Task: estimate the r2SCAN+rVV10 result for neutral antisite Al on the P sublattice (site 2 of 4) in Ga2AlNP2 in Cm (36-atom cell, from the pure elements).
Answer: ΔEf 2.14 eV

Task: estimate the PBEsol result for a neutral Sb vacancy (5-fold site) in Sr2MgPd4Sb3 in P-4m2 (30-atom cell, from the pure elements).
Answer: ΔEf 2.99 eV

Task: estimate the LDA result for neutral interstitial Li in Ga5Al2P7 in R3m (42-atom cell, from the pure elements) (remark: doubtful: it includes the strain energy of another functional's geometry).
Answer: ΔEf 0.40 eV

Q: What does r2SCAN+rVV10 give for a neutral O monovacancy (site 3 of 6) in ScZn3GaO6 in R3m (33-atom cell, from the pure elements)?
A: The ΔEf is 4.70 eV.

Q: What does r²SCAN give for a neutral P vacancy in HfTi3P2 in I4mm (site 2a at 0 0 0.81, P-rich)?
A: The ΔEf is 5.04 eV.

Q: What does PET-OMAD-S (machine-learned potential) give for neutral antisite Au on the Mg sublattice (site 1 of 2) in Mg2Au in Pnma (24-atom cell, Au-rich)?
A: The ΔEf is -0.80 eV.

Q: What does PBEsol give for a neutral Mg vacancy (site 1 of 2) in Mg2CdZn3O6 in Pm (24-atom cell, from the pure elements)?
A: The ΔEf is 8.18 eV.